Computed values

compound  space group  theory  result
CsIrO4  Ima2  r²SCAN+rVV10  cell volume V 452.9 Å³; number of atoms in the cell 24
chalcopyrite AgInS2  -  r2SCAN meta-GGA  cell volume V (Z = 4) 393.9 Å³
La5Sb3  P6_3/mcm  PBE+D3(BJ)  cell volume V (Z = 2) 515.7 Å³
MgHg2ZnS4  R3m  PET-OMat-S (machine-learned potential)  cell volume V (hexagonal axes, 24 atoms) 580.5 Å³
LiAgIn2Se2S2  C2  HSE06 hybrid DFT  cell volume V 407.6 Å³; number of formula units Z 2
Mg2SeCl2  P-3m1  DFT-LDA  cell volume V (5 atoms) 103.6 Å³
BaPd2Te4  P2_1/m  MACE-MPA-0 (machine-learned potential)  cell volume V (14 atoms) 449.3 Å³
YNiRh4  Cmmm  rSCAN  cell volume V (Z = 2) 191.0 Å³